According to DFT-r2SCAN, InOY3 (space group P6_3/mmc) has a total magnetic moment per atom of 0.30 μ_B/atom.
According to optB88-vdW, GeNi7 (space group Fm-3m) (+2.4% biaxial strain in the (001) plane) has a total magnetic moment per atom of 0.31 μ_B/atom.
According to AM05, Co4Nb2W3 (space group P-3m1) has a total magnetic moment per atom of 0.79 μ_B/atom.
At the SCAN level, Co3Ge4La2Ru (space group P-4m2) shows a total magnetic moment per atom of 0.14 μ_B/atom.
According to optB86b-vdW, CeGeZn (space group P6_3/mmc) has a total magnetic moment per atom of 0.25 μ_B/atom.
At the r2SCAN+rVV10 level, eta-manganese(II) nitride (space group I4/mmm) shows a total magnetic moment per atom of 0.00 μ_B/atom.
According to DFT-HSE06, chalcopyrite lithium indium telluride (space group I-42d) has a total magnetic moment per atom of 0.00 μ_B/atom.
At the DFT-r2SCAN level, LiN2Sb (space group I-42d) shows a total magnetic moment per atom of 0.00 μ_B/atom.